LiPtAl2 (Fm-3m) by r²SCAN → unit-cell volume (Z = 4) 220.8 Å³
2H-gallium phosphide by revPBE → unit-cell volume 84.91 Å³, number of formula units Z 2, volume per atom 21.23 Å³
Zr5Ga3 (P63/mcm) by r²SCAN → unit-cell volume (16 atoms) 327.0 Å³
Ba2YAuO6 (Fm-3m, no. 225) by r2SCAN+D3(BJ)-ATM → unit-cell volume 586.3 Å³, number of formula units Z 4
TaSTe (F-43m) by r²SCAN → unit-cell volume (48 atoms) 1189 Å³
aluminum vanadate (I-4, no. 82) by r²SCAN → unit-cell volume 244.2 Å³, number of formula units Z 2
CrAl3 (I4/mmm) by MACE-MPA-0 (machine-learned potential) (remark: not the ground state) → unit-cell volume (16 atoms) 232.2 Å³
YAgCuIn (F-43m, no. 216) by PET-OMat-S (machine-learned potential) → unit-cell volume (16 atoms) 318.6 Å³, volume per atom 19.91 Å³
ordered Al0.5Ga0.5As0.5Sb0.5 (Cc, no. 9) by LDA → unit-cell volume (16 atoms) 400.5 Å³
MnSe (P63/mmc) by PBEsol (remark: doubtful) → unit-cell volume 70.67 Å³, number of formula units Z 2
B4 zinc oxide by vdW-DF-C09 → unit-cell volume 47.35 Å³, number of formula units Z 2
Cd4SSe2Te (P-4m2, no. 115) by LDA → unit-cell volume 224.9 Å³, number of formula units Z 1
Ca2Pt9B5 (P-6m2, no. 187) by r²SCAN → unit-cell volume 243.7 Å³, number of atoms in the cell 16, volume per atom 15.23 Å³
Mn3Ni2PdAs3 (Amm2, no. 38) by r²SCAN → unit-cell volume (18 atoms) 261.4 Å³
copper metasilicate (C2/m, no. 12) by r2SCAN+U+rVV10 → unit-cell volume (80 atoms) 1110 Å³
Ni2CoTaO6 (R3, no. 146) by PBEsol → unit-cell volume (hexagonal axes) 298.7 Å³, number of formula units Z 3, volume per atom 9.955 Å³
Ag2HgSiOTe2Se (Cm, no. 8) by PBEsol → unit-cell volume 417.8 Å³, number of formula units Z 2
CdSb4Te7 (P-3m1, no. 164) by r2SCAN+rVV10 → unit-cell volume 384.8 Å³, number of formula units Z 1
MoNi2Rh6 (C2/m, no. 12) by r²SCAN → unit-cell volume 238.1 Å³, number of atoms in the cell 18, volume per atom 13.23 Å³
SrLuAgS3 (Cmcm, no. 63) by PBEsol → unit-cell volume 515.8 Å³, number of atoms in the cell 24, volume per atom 21.49 Å³
Hf2V6SiGe3 (C2, no. 5) by PET-OMat-S (machine-learned potential) → unit-cell volume 368.5 Å³, number of formula units Z 2
BeZn5SSe5 (Pm) by PBEsol → unit-cell volume (Z = 1) 250.5 Å³
K2ZnGeSe4 (P4/nbm, no. 125) by r²SCAN → unit-cell volume 422.7 Å³, number of formula units Z 2, volume per atom 26.42 Å³
ordered Ba0.5Ca0.5LaSe2 (P2/m, no. 10) by r2SCAN+rVV10 → unit-cell volume 234.6 Å³, number of atoms in the cell 8